DFT results

Pd6PtAg (Fm-3m) | r2SCAN | spin polarisation P(EF) -14 %
TlCrIrO6 (P312) | r2SCAN | spin polarisation P(EF) 100 %